First-principles data

r2SCAN+rVV10 predicts that NaTl2CuTe2 in Ibam has a distance to the convex hull of 72 meV/atom, a cohesive energy of 2.89 eV atom⁻¹, a mass per unit volume of 7.23 g/cm^3 and a formation energy per atom including spin-orbit coupling of -0.358 eV atom⁻¹.

BEEF-vdW predicts that IrRuO3 in Pm-3m (remark: doubtful) has an atomic volume of 11.9 Å³/atom.

DFT (r2SCAN) gives LaP$_2$ in Cc a stiffness matrix element C$_{11}$ of 121 GPa, a stiffness matrix element C$_{12}$ of 46.9 GPa, a stiffness matrix element C$_{13}$ of 43.9 GPa, a stiffness matrix element C$_{22}$ of 122 GPa, a stiffness matrix element C$_{23}$ of 41.3 GPa and a stiffness matrix element C$_{33}$ of 130 GPa.

HSE06 with r2SCAN's spin-orbit shift predicts that a ScOBr/GaSe heterobilayer has a calculated bandgap of GaSe of 2.98 eV and a calculated bandgap of ScOBr of 4.83 eV.

SevenNet-0 (machine-learned potential) predicts that F substituting for O (next to 1 Ru) in Ba3CaRu2O9 in P63/mmc (1 in 18) (remark: not the ground state) has a substitution energy E$_{sub}$ of -1.67 eV.

r2SCAN+U and HSE06 gives BaSr$_2$Mn$_2$Si$_4$O$_{14}$ in C2 (remark: signs depend on the cell's orientation) a d$_{34}$ of 1.9 pC/N and a d$_{36}$ of -26.6 pC/N.

HSEsol gives Hg3Ga2S2Cl4 in C2/m a calculated minimum direct energy gap of 3.40 eV, a calculated SOC-corrected band gap of 3.28 eV, a mass per unit volume of 5.38 g/cm^3 and a decomposition energy (negative if stable) of -15 meV/atom.

DFT (r2SCAN) predicts that Ba$_2$GaSe$_3$ in Immm has a mass per unit volume of 5.00 g/cm^3, a decomposition energy (negative if stable) of 193 meV/atom, a cohesive energy of 4.05 eV atom⁻¹ and a D(E$_F$) of 0.21 per eV per atom.

r2SCAN+rVV10 gives NpH$_2$F$_4$ in P2/m an electron effective mass m* (in-plane) of 6.3 m0, an electron DOS effective mass of 7.7 m0, an effective DOS N$_c$ (T = 300 K) of 5.3e+20 cm⁻³, a gap to the next-higher conduction band in the same spin channel of 0.15 eV, a separation between the spin-up and spin-down conduction band minima of 1.04 eV and a hole eff. mass of 6.3 m0.

r2SCAN with HSE06 band edges predicts that Y vacancy in Y4Ti3GeO14 in R-3m (site 3a at 0 0 0) has a (3+/1+) thermodynamic transition level above the valence band edge of 0.65 eV, a (3+/1+) thermodynamic transition level below the conduction band edge of 3.84 eV, a (1+/0) thermodynamic transition level above the valence band edge of 0.80 eV and a donor ionization energy (1+/0) of 3.69 eV.

DFT (r2SCAN) predicts that Sr$_2$Ir$_3$AuSb$_4$ in P$\bar{4}$m2 has a mean atoms-in-molecules (AIM) basin volume for Sr of 18.8 Å^3, a mean atoms-in-molecules (AIM) basin volume for Ir of 25.7 Å^3, a mean atoms-in-molecules (AIM) basin volume for Au of 24.1 Å^3 and a mean atoms-in-molecules (AIM) basin volume for Sb of 22.7 Å^3.

rMS-RPBEl predicts that La$_2$PtPd(11$\bar{2}$0) in R$\bar{3}$m (8.4-Å-thick slab) has an E$_{vac}$ − E$_F$ of 3.00 eV.

hybrid DFT (HSE06) gives Fe$_7$Ga in I4/mmm (-1.5% isotropic strain within the (110) plane) a calculated E$_{gap}$ of 0.00 eV.

DFT (r2SCAN) gives Y7Rh2Se2 in Imm2 a worst-axis ρ$_{0λ}$ of 107 ×10⁻¹⁶ Ω m².

DFT (r2SCAN) gives SrCa2Ag2Sn2 in R-3m a DOS at E$_F$ of 0.13 per eV per atom.

DFT (r2SCAN) gives BaY$_2$Si$_6$ in P6/mmm a mean atoms-in-molecules (AIM) basin volume for Ba of 23.2 Å^3, a mean atoms-in-molecules (AIM) basin volume for Y of 16.7 Å^3 and a mean atoms-in-molecules (AIM) basin volume for Si of 22.1 Å^3.

SCAN+rVV10 gives Nb8Re in I4/mmm an electronic DOS in a window of about ±0.2 eV centered on the Fermi energy of 1.077 states/eV per atom.

r2SCAN+rVV10 with HSE06 band edges predicts that substitutional As on the Ge site (AsGe) in GeS$_2$ in P4$_2$/nmc has a FWHM at 300 K of the luminescence from electron capture by a centre of charge +1 of 0.45 eV.

r2SCAN+rVV10 gives KGeICl$_2$ in P2$_1$/m a V$_{zz}$(Cl) of 15.1 ×10²¹ V/m², a η$_Q$(Cl) of 0.05, a magnitude of the Cl quadrupole coupling constant of 29.8 MHz and a highest zero-field quadrupole resonance frequency of the Cl nuclei of 14.9 MHz.

optB86b-vdW predicts that beta-InSe in P63/mmc (started as P63/mmc) (remark: doubtful: it includes the strain energy of another functional's geometry) has a ΔH$_f$ of -0.48 eV atom⁻¹. When InSe (phase not stated) is measured, the formation enthalpy is -28.2 kcal/mol, or -0.611 eV/atom (298 K, combustion calorimetry).

DFT (r2SCAN) gives N$_6$S$_5$ in C2/c a mass per unit volume of 2.19 g/cm^3, a decomposition energy (negative if stable) of 692 meV/atom and a cohesive energy of 3.27 eV atom⁻¹.

DFT (r2SCAN) predicts that CaLa$_2$Ag$_9$ in R$\bar{3}$m has an ε″ (interband, 3 eV) of 4.9 and an ε″ (interband, 5 eV) of 5.2.

DFT (r2SCAN) gives CaPd4Si3 in P4/mmm a Bader partial charge averaged over Ca sites of 1.42 e, a Bader partial charge averaged over Pd sites of -0.61 e and a Bader partial charge averaged over Si sites of 0.34 e.

DFT (r2SCAN) predicts that RbNa$_2$LaI$_6$ in R3 has a calculated E$_{gap}$ of 3.55 eV.